With GGA-PBEsol, we obtain for monoclinic VNi2Ge (vanadium nickel germanide) (#11) an enthalpy of formation of -0.3 eV/atom.